Calculated properties

Q: What does r²SCAN give for BaSi6ON8 (Imm2)?
A: The Raman shift Δν̃ of the most intense peak is 192 cm-1, the percent area of the most intense Raman band is 18, the Raman efficiency of the strongest peak is 21 ×10⁻⁹ per cm per sr, the differential Raman cross section per unit volume summed over all lines is 110 ×10⁻⁹ per cm per sr and the directionally averaged high-frequency permittivity is 3.97.

Task: estimate the r²SCAN result for CuYSe2 (#156).
Answer: Raman shift Δν̃ of the most intense peak 185 cm-1, percent area of the most intense Raman band 27, Raman efficiency of the strongest peak 1600 ×10⁻⁹ per cm per sr, differential Raman cross section per unit volume summed over all lines 6200 ×10⁻⁹ per cm per sr and directionally averaged high-frequency permittivity 8.57

As measured, ZnS (phase not stated) has an electronic permittivity of 5.13.
Q: What does r²SCAN give for ZnS (#156)?
A: The Raman shift Δν̃ of the most intense peak is 273 cm-1, the percent area of the most intense Raman band is 36, the Raman efficiency of the strongest peak is 13 ×10⁻⁹ per cm per sr, the differential Raman cross section per unit volume summed over all lines is 37 ×10⁻⁹ per cm per sr and the directionally averaged high-frequency permittivity is 5.42.

Task: estimate the r²SCAN result for AlInZn3O6 (#160).
Answer: Raman shift Δν̃ of the most intense peak 643 cm-1, percent area of the most intense Raman band 63, Raman efficiency of the strongest peak 64 ×10⁻⁹ per cm per sr, differential Raman cross section per unit volume summed over all lines 100 ×10⁻⁹ per cm per sr and directionally averaged high-frequency permittivity 3.86

Q: What does r²SCAN give for YScO4 (#8)?
A: The Raman shift Δν̃ of the most intense peak is 921 cm-1, the percent area of the most intense Raman band is 45, the Raman efficiency of the strongest peak is 430 ×10⁻⁹ per cm per sr, the differential Raman cross section per unit volume summed over all lines is 960 ×10⁻⁹ per cm per sr and the directionally averaged high-frequency permittivity is 4.19.

Q: What does r2SCAN+rVV10 and r2SCAN give for HgAg2SiSe3S (#8)?
A: The Raman shift Δν̃ of the most intense peak is 168 cm-1, the percent area of the most intense Raman band is 25, the Raman efficiency of the strongest peak is 3700 ×10⁻⁹ per cm per sr, the differential Raman cross section per unit volume summed over all lines is 15000 ×10⁻⁹ per cm per sr and the directionally averaged high-frequency permittivity is 8.11.

Task: estimate the r²SCAN result for Zr2Y2O7 pyrochlore.
Answer: Raman shift Δν̃ of the most intense peak 302 cm-1, percent area of the most intense Raman band 55, Raman efficiency of the strongest peak 250 ×10⁻⁹ per cm per sr, differential Raman cross section per unit volume summed over all lines 450 ×10⁻⁹ per cm per sr and directionally averaged high-frequency permittivity 4.37

Task: estimate the r2SCAN+U and r2SCAN result for SrNiO3 (P63mc).
Answer: Raman shift Δν̃ of the most intense peak 666 cm-1, percent area of the most intense Raman band 57, Raman efficiency of the strongest peak 2000 ×10⁻⁹ per cm per sr, differential Raman cross section per unit volume summed over all lines 3500 ×10⁻⁹ per cm per sr and directionally averaged high-frequency permittivity 5.57

Q: What does r²SCAN give for monoclinic InVO4 (C2/m)?
A: The Raman shift Δν̃ of the most intense peak is 958 cm-1, the percent area of the most intense Raman band is 13, the Raman efficiency of the strongest peak is 100 ×10⁻⁹ per cm per sr, the differential Raman cross section per unit volume summed over all lines is 800 ×10⁻⁹ per cm per sr and the directionally averaged high-frequency permittivity is 3.85.

In experiments on AgI (P63mc), the electronic permittivity is 4.2 (β (wurtzite)).
Task: estimate the r2SCAN+rVV10 and r2SCAN result for β-AgI (P63mc).
Answer: Raman shift Δν̃ of the most intense peak 111 cm-1, percent area of the most intense Raman band 45, Raman efficiency of the strongest peak 520 ×10⁻⁹ per cm per sr, differential Raman cross section per unit volume summed over all lines 1200 ×10⁻⁹ per cm per sr and directionally averaged high-frequency permittivity 4.67

Task: estimate the r2SCAN+rVV10 and r2SCAN result for ZnCa2Sb2 (#36).
Answer: Raman shift Δν̃ of the most intense peak 82 cm-1, percent area of the most intense Raman band 33, Raman efficiency of the strongest peak 5100 ×10⁻⁹ per cm per sr, differential Raman cross section per unit volume summed over all lines 16000 ×10⁻⁹ per cm per sr and directionally averaged high-frequency permittivity 11.09

Q: What does r²SCAN give for AlLu3O6 (#36)?
A: The Raman shift Δν̃ of the most intense peak is 621 cm-1, the percent area of the most intense Raman band is 9, the Raman efficiency of the strongest peak is 12 ×10⁻⁹ per cm per sr, the differential Raman cross section per unit volume summed over all lines is 130 ×10⁻⁹ per cm per sr and the directionally averaged high-frequency permittivity is 3.78.